Calculated properties

A S dopant on an As site in As2Be (C2/c) (site 8f at 0.17 0.06 0.93, in the growth that favours it most) was studied in r2SCAN with HSE06 band edges, where its defect formation energy at the valence band maximum (q = +1) equals 1.51 eV, its defect formation energy at the valence band maximum (q = 0) equals 1.92 eV and its defect formation energy at the valence band maximum (q = -1) equals 3.01 eV. Within r2SCAN+rVV10, Bi2NaSe6U (R3) is found to have a shortest U–Se bond length of 2.75 angstrom, a shortest Na–Se bond length of 2.87 angstrom and a shortest Bi–Se bond length of 2.90 angstrom. Within HSE, electron transport in Ba2NbO6Sm (Fm-3m) is found to have a thermoelectric power at 300 K and a carrier density of 1e+18 cm⁻³ of -661 μV/K, a thermoelectric power at 300 K and a carrier density of 1e+19 cm⁻³ of -462 μV/K, a thermoelectric power at 300 K and a carrier density of 1e+20 cm⁻³ of -266 μV/K and a thermoelectric power at 300 K and a carrier density of 1e+21 cm⁻³ of -84 μV/K. D023 Al3Ti was studied in r²SCAN, where its phonon cutoff energy equals 50 meV. Within r²SCAN, Cr2GaV (P42/mmc) is found to have a crystal binding energy relative to isolated atoms of 3.67 eV per atom and a density of 6.91 g/cm^3. IrTi2V (P4/mmm) was studied in r²SCAN, where its shortest Ti–Ir bond length equals 2.69 angstrom and its shortest Ti–V bond length equals 2.69 angstrom. As measured, MnS (α, Fm-3m) has an ordered moment of 5 μB (for Mn, low temperature, neutron diffraction). MnS (P42/mnm) was studied in r²SCAN, where its orientationally averaged effective hole mass (harmonic average) equals 1.875 m₀ and its largest single-site spin moment (m_max) equals 4.077 Bohr magnetons. Within r2SCAN shifted to the HSE06 gap, LiIn5O8 (F-43m) is found to have an optical absorption coefficient for vertical transitions at a wavelength of 589 nm of 0.00 per μm and an ideal solar cell efficiency η (thickness L = 0.5 μm, direct absorption) of 8.0 %. ZrNi4Sn (F-43m) was studied in r2SCAN+DMFT at 600 K with a fixed double counting, where its spectral weight on magnetic ions normalised to the total at the poorer edge of the DMFT energy gap, assigned 0 if there is no gap or a broad band sets it equals 0.00 %. Within r²SCAN, Ir2Si3 (P63/mmc) is found to have a V/N of 15.2 Å³/atom. SrZnF4 (I41/a) was studied in r²SCAN, where its lattice contribution to the thermal conductivity along a at 300 K (Boltzmann transport, r2SCAN functional) equals 1.96 W/m·K, its κph(300 K) parallel to b from the Peierls–Boltzmann equation at the r²SCAN level equals 1.96 W/m·K, its r2SCAN BTE lattice thermal conductivity along c at 300 K equals 1.72 W/m·K, its r2SCAN BTE mean free path Λ50 at 50% thermal conductivity accumulation at 300 K equals 6.2 nm, its mean κ_lat at 300 K with no phonon–isotope scattering (r2SCAN phonon BTE) equals 1.88 W/m·K and its r2SCAN BTE 4ph share of heat-carrying phonon scattering at T = 300 K equals 17.7 %. GeSi5C2 (Amm2) was studied in WC, where its electronic density of states near the Fermi level (within about 0.2 eV) equals 0.102 states/eV per atom. A Mg dopant on a Sc site in pyrochlore-type O7Sc2Si2 was studied in r2SCAN with HSE06 band edges (remark: further charges may be stable), where its zero-phonon line for electron capture in charge state 0 equals 4.71 eV, its relaxation energy E_rel (electron capture, initial charge 0) equals 1.23 eV, its average vibrational quantum for electron capture by a centre of charge 0 equals 76 meV, its lower bound on the HR factor for electron capture at charge 0 equals 16.2, its classical energy barrier to non-radiative electron capture by the defect in charge state 0 equals 2.48 eV and its emission maximum assuming radiative electron capture by a center of charge 0 equals 3.48 eV. C9H12LiNO3 (P-1) was studied in r2SCAN+rVV10, where its per-atom electron population of the occupied C(2p) states equals 2.8, its barycentre of the filled part of the C 2p band referenced to the valence band edge Ev equals -4.94 eV, its per-atom electron population of the occupied O(2p) states equals 4.7, its barycentre of the filled part of the O 2p band referenced to the valence band edge Ev equals -3.83 eV, its per-atom electron population of the occupied N(2p) states equals 3.3 and its barycentre of the filled part of the N 2p band referenced to the valence band edge Ev equals -5.93 eV. La2Cr2Ge2N (C2/m) was studied in r²SCAN, where its Néel temperature equals 922 K, its magnetic ordering temperature in the mean-field approximation equals 1360 K, its bandwidth of spin-wave excitations equals 298 meV and its highest magnon speed equals 81 km s⁻¹. A Ga-on-N antisite defect in Ga7N8Sc (Cm) (site 2a at 0.69 0 0.0, in the growth that favours it most) was studied in r2SCAN with HSE06 band edges (remark: further charges may be stable), where its formation energy with the Fermi level at midgap equals 4.61 eV. Within r²SCAN, Cu3Ge4La2Mg (P-4m2) is found to have an interband ε2 at 3 eV of 15 and an interband ε2 at 5 eV of 8.0. AgBaGeIn2 (I4mm) was studied in r²SCAN, where its avg. Bader vol. (Ba) equals 27.8 Å^3, its avg. Bader vol. (Ag) equals 24.9 Å^3, its avg. Bader vol. (In) equals 25.5 Å^3 and its avg. Bader vol. (Ge) equals 27.8 Å^3. A Zn dopant on an Al site in α-Al2O3 (R-3c) was studied in r2SCAN with HSE06 band edges (remark: further charges may be stable), where its (-1/0) level relative to the valence band maximum equals 2.04 eV and its (-1/0) level's depth below the conduction band minimum equals 6.05 eV. Ba2Bi (P4/nmm) was studied in r2SCAN+rVV10 shifted to the HSE06 gap, where its no(589 nm) equals 3.26 and its c-axis refractive index at 589 nm equals 3.90. Within r2SCAN+rVV10, CaFSbSe2 (P4/nmm) is found to have a wavelength of the reflectance dip of 520 nm and a reflectance at the dip minimum of 41 %. Within r2SCAN+rVV10 with HSE06 band edges, orthorhombic Bi2SiO5 (110) on a cubic Cu3TaS4 (110) substrate is found to have an Ev(Bi2SiO5) - Ev(Cu3TaS4) of -1.07 eV. Within r²SCAN, LiO4TlZn2 (I-42m) is found to have a Pugh's ratio B/G of 3.53, a longitudinal speed of sound of 4.56 km s⁻¹, a transverse wave speed cT of 2.07 km s⁻¹, a Debye velocity of 2.33 km s⁻¹, a θ_Debye of 298 K and an amorphous limit of the lattice thermal conductivity of 0.89 W/m·K. Within SCAN+rVV10, Ba2CaSe4Sr (Cmmm) is found to have a V/N of 32.5 Å³/atom. Interstitial S in Mg2GeS4 (Pnma) (in the growth that favours it most) was studied in r2SCAN with HSE06 band edges, where its defect formation energy at the valence band maximum (q = -2) equals 7.74 eV. MgO6Ru2 (P-31m) was studied in r²SCAN (remark: without LO-TO splitting), where its highest optical phonon frequency at Γ equals 644 cm⁻¹. ZnNiZrO5 (P212121) was studied in r2SCAN+U, where its theoretical band gap equals 0.26 eV. Within r²SCAN, BaZn2Ge2 (I4/mmm) is found to have a per-atom electron population of the occupied Ba(5p) states of 6.0, a band center ε_5p − EF of occupied Ba states of -13.40 eV, a per-atom electron population of the occupied Zn(3d) states of 10, a band center ε_3d − EF of occupied Zn states of -7.35 eV, a per-atom electron population of the occupied Ge(4s) states of 1.8 and a band center ε_4s − EF of occupied Ge states of -8.02 eV. Within r²SCAN, alpha-Cu3O8V2 is found to have an averaged Cu self-IFC of 203 N/m, an averaged V self-IFC of 709 N/m and an averaged O self-IFC of 244 N/m. the InAlAs2 (001)–PdSi interface was studied in r2SCAN with HSE06 band edges (remark: this method failed a lab check: a barrier's change between two contacts on one III–V crystal; this method failed a lab check: a barrier's change between two nitrides or other such compounds on Si or Ge), where its electron Schottky barrier equals 0.713 eV and its hole Schottky barrier equals 0.647 eV. B4CrMg (Pbam) was studied in r²SCAN, where its avg. Bader vol. (Mg) equals 5.1 Å^3, its avg. Bader vol. (Cr) equals 9.1 Å^3 and its avg. Bader vol. (B) equals 10.0 Å^3. Within r²SCAN, Sr2AgIn6 (P-3m1) is found to have an electronic DOS at the Fermi energy of 0.44 per eV per atom.